Computed values

We ran DFT-HSE06 on ZrTaW<sub>2</sub>Si<sub>2</sub> (Fmm2, orthorhombic) and found that its cell volume V (Z = 4) is 376.8 Å³.
We ran PET-OMAD-S (machine-learned potential) on Zr<sub>5</sub>W<sub>4</sub> (I4/mmm, tetragonal) and found that its cell volume V is 338.6 Å³ and its number of formula units Z is 2.